DFT-PBEsol predicts that TaZnAl in P4/nmm has a cell volume V (Z = 2) of 97.08 Å³.
optB86b-vdW gives IrNi2ZnB in P4/mmm a cell volume V (5 atoms) of 59.17 Å³.
AM05 gives YPt2Pd in P4/mmm a cell volume V of 66.72 Å³, a number of formula units Z of 1 and a volume per atom of 16.68 Å³.
DFT-r2SCAN gives Ga3N2P in P3m1 a cell volume V of 84.37 Å³, a number of formula units Z of 1 and a volume per atom of 14.06 Å³.
vdW-DF2 gives In3BNP3 in Cm a cell volume V of 331.8 Å³, a number of formula units Z of 2 and a volume per atom of 20.74 Å³.
r²SCAN+rVV10 gives NiAgC4N4 in Cmcm a cell volume V (Z = 4) of 632.6 Å³.
DFT (LDA) predicts that H5NCl2 in Imm2 has a cell volume V of 193.5 Å³, a number of formula units Z of 2 and a volume per atom of 12.10 Å³.
OFR2 gives BeZn3Te4 in I-42m a cell volume V of 421.0 Å³ and a number of atoms in the cell of 16.
DFT-r2SCAN predicts that ScZrTi2P2 in I4mm has a cell volume V of 198.2 Å³, a number of atoms in the cell of 12 and a volume per atom of 16.52 Å³.
DFT-PBE gives SrMgF4 in P4/mmm a cell volume V of 80.82 Å³ and a number of formula units Z of 1.
DFT-r2SCAN gives Li2Mg2AlP3 in Imm2 a cell volume V (Z = 2) of 298.6 Å³.
r²SCAN+rVV10 predicts that CuTiTeO5 in P-1 has a cell volume V of 198.4 Å³, a number of atoms in the cell of 16 and a volume per atom of 12.40 Å³.
Stillinger-Weber (force field) gives Cd3Hg4STe6 in R3m a cell volume V (hexagonal axes, Z = 3) of 1361 Å³ and a volume per atom of 32.41 Å³.
DFT-PBEsol predicts that BaAlGe in I41md has a cell volume V of 324.7 Å³, a number of atoms in the cell of 12 and a volume per atom of 27.06 Å³.
r²SCAN+rVV10 gives Cd2ZnBe7Te10 in C2 a cell volume V of 1002 Å³ and a number of atoms in the cell of 40.
DFT-r2SCAN predicts that Ga4SnBi2Se in I-42m has a cell volume V (16 atoms) of 471.4 Å³.